DFT results

As2MgO7V (space group P2_1/c) / r2SCAN+U / VBM offset between the two spin channels: 0.59 eV / opposite-spin conduction band edge above the CBM: 0.65 eV
Ir4Sc3Zn (space group P4/mmm) / DFT-LDA / magnetic moment: 0.00 μB per atom
BaCa2OP2Sr (space group I4mm), uniaxial strain ε = -0.5% along [001] / r²SCAN / energy relative to the unstrained structure: 0.167 meV/atom / axial stress under uniaxial loading (tensile positive): -0.439 GPa
AcCsSSe (space group R3m) / HSE / calculated electronic band gap: 3.51 eV
LaAgTe (space group P4/nmm) / PET-OMat-S (machine-learned potential) / isotropic shear modulus μ (Hill approximation): 15.08 GPa / aggregate Young's modulus Y (VRH): 41.30 GPa / elastic tensor component C11: 78.28 GPa / elastic tensor component C12: 53.30 GPa / elastic tensor component C13: 38.03 GPa / elastic tensor component C33: 65.29 GPa
FInO3Te (space group P2_1/m) / r²SCAN / volumetric mass density: 5.41 g/cm³ / E_compound − E_competing phases: 61 meV/atom / cohesive energy Ec: 4.00 eV/atom
B2GaTi2(0001) (space group P-6m2) / r²SCAN / surface energy σ: 2.25 J m-2
Ca6Mg5Sr (space group Cmmm) / r²SCAN / E_form: -0.03 eV/atom
Ra(OH)2·H2O (space group P2_1/m) / r²SCAN / effective mass of holes in the b direction: 6.7 m_0 / hole effective mass at 19° from the a axis: 15 m_0 / hole effective mass mh* at 19° from the (001) normal: 34 m_0
Ca2CuO6Ta (space group P2_1/m) / r²SCAN / shear modulus: 64.3 GPa / Young's modulus (Y): 164 GPa / Poisson's ratio: 0.28 / volumetric mass density: 5.88 g/cm³ / modulus of hydrostatic compression: 107 GPa / universal anisotropy factor AU: 2.0
Cu2FeSe4Si (space group I-42m) / r2SCAN shifted to the HSE06 gap / ordinary refractive index at 589 nm: 3.08 / refractive index nc at 589 nm: 3.17
MoCrIr6 (space group P-6m2) / r²SCAN / 4d orbital population per Mo atom (occupied states): 5.2 / band center ε_4d − EF of occupied Mo states: -3.74 eV / 3d orbital population per Cr atom (occupied states): 5.0 / band center ε_3d − EF of occupied Cr states: -2.50 eV / 5d orbital population per Ir atom (occupied states): 7.8 / band center ε_5d − EF of occupied Ir states: -3.96 eV
Sc6SeO12 (space group R-3) / r²SCAN / energy offset between the first and second valence bands: 0.00 eV
InN3Sc4 (space group P6_3/mmc) / r²SCAN / density of states at the Fermi level: 0.24 per eV per atom
Br3HgI (space group C2/m) / r2SCAN+rVV10 / 5d orbital population per Hg atom (occupied states): 9.9 / band center ε_5d − EF of occupied Hg states: -6.78 eV / 5p orbital population per I atom (occupied states): 4.8 / band center ε_5p − EF of occupied I states: -2.14 eV / 4p orbital population per Br atom (occupied states): 5.4 / band center ε_4p − EF of occupied Br states: -2.65 eV
CrSiF6 (space group P-1), (010) surface, ending in F over 2 F, from the bulk band edges / HSE / conduction band minimum below the vacuum level: 3.14 eV
Ni3O7Zn (space group R-3), +1% isotropic strain within the (0001) plane / r²SCAN / energy relative to the unstrained structure: 2.161 meV/atom / average in-plane stress (σxx + σyy)/2 (tensile > 0): 3.649 GPa
AlCo5In2 (space group I4/mmm) / MACE-MPA-0 (machine-learned potential) / Debye temperature ΘD from the average sound velocity: 396.0 K
KLiYF5 (space group P21/c), electrons / HSE06 + spin-orbit coupling / thermoelectric power at 900 K and a carrier density of 1e+18 cm⁻³: -578 uV/K / thermoelectric power at 900 K and a carrier density of 1e+19 cm⁻³: -381 uV/K / thermoelectric power at 900 K and a carrier density of 1e+20 cm⁻³: -192 uV/K
Ag4Ba2SbSn3 (space group P-4m2) / r²SCAN (remark: metallic, and in good metals electrons carry most of the heat) / ratio of bulk to shear moduli (K/G): 3.25 / longitudinal sound velocity: 3.25 km s⁻¹ / transverse sound velocity: 1.52 km s⁻¹ / average speed of sound: 1.71 km s⁻¹ / Debye temperature TD: 169 K / lower limit of lattice thermal conductivity: 0.39 W m⁻¹ K⁻¹
RbKLi2Se2 (space group P4mm) / r2SCAN+rVV10 / cell volume per atom: 25.1 A^3/atom
InMgRh2 (space group P4/mmm) / GGA-PBEsol / elastic tensor component C13: 108.4 GPa / elastic tensor component C33: 230.1 GPa / elastic tensor component C44: 94.47 GPa / Poisson's ratio (Hill): 0.275 / speed of sound (longitudinal, polycrystalline): 5.237 km s⁻¹ / transverse acoustic velocity vT in polycrystalline form: 2.919 km s⁻¹
Hf3In2O9 (space group C2) / a search for surface states (r2SCAN) / calculated total extent of surface states into the band gap: 0.97 eV / calculated in-gap extent of occupied surface states above the bulk VBM: 0.62 eV / calculated extension of empty surface states into the gap from the conduction band edge: 0.35 eV
Zn2Si2As3P (space group C2), As on P's site, in the growth that favours it most / r2SCAN with HSE06 band edges / defect formation energy at mid-gap: -0.01 eV
Au6La2Si3 (space group P-62m) / r²SCAN / imaginary part of the interband dielectric function at 0.5 eV: 80 / imaginary part of the interband dielectric function at 0.75 eV: 55 / imaginary part of the interband dielectric function at 1 eV: 34 / imaginary part of the interband dielectric function at 1.25 eV: 28 / imaginary part of the interband dielectric function at 1.5 eV: 21 / imaginary part of the interband dielectric function at 2 eV: 13
ScAsS (space group P3m1) / GGA-PBEsol / logarithmic average phonon frequency ω_log: 19.8 meV / London magnetic penetration depth of the defect-free crystal: 91 nm / ξ0 (clean limit): 531 nm / spread of SC gap Δ(k) over the FS: 131 % / λep⟨(ħω)²⟩: 250 meV²
PrBr3 (space group P63/m) / r2SCAN+rVV10 / m*_DOS (electrons): 1.2 m_0 / effective density of states at the conduction band edge at 300 K: 3.3e+19 cm⁻³ / E_CB2 − E_CB1: 0.17 eV / hole effective mass: 2.4 m_0 / m*_DOS,h: 5.9 m_0 / Nv at 300 K: 3.6e+20 cm⁻³
BiCa2MnO6 (space group Cmc2_1) / r2SCAN+U / dE_g/dP: -41.7 meV/GPa / calculated dE_g/d ln V: 2.80 eV / calculated derivative of the smallest direct gap with respect to ln V: 1.92 eV / log-log slope of magnetic moment versus volume: 0.08 / modulus of hydrostatic compression: 67.1 GPa
MgOY2Zr (space group P4/mmm) / r²SCAN / σ_abs/V for a small spherical nanoparticle in water at λ = 400–700 nm: 18 μm²/μm³ / σ_abs/V for a small spherical nanoparticle in water at λ = 700–1350 nm: 7.0 μm²/μm³
I6In2Sn (space group R3) / HSE06+D3 / calculated electronic band gap: 2.32 eV
C2MnRuY (space group I-4m2) / r²SCAN / μ0M: 0.43 T / degree of spin polarisation at the Fermi energy: -8 %
Ga4Ir2Sr3 (space group C2/m) / r²SCAN / Sr 4d partial density of states at the Fermi level per eV per Sr atom: 0.40 / Ir 5d partial density of states at the Fermi level per eV per Ir atom: 0.50 / Ga 4s partial density of states at the Fermi level per eV per Ga atom: 0.036 / Ga 4p partial density of states at the Fermi level per eV per Ga atom: 0.55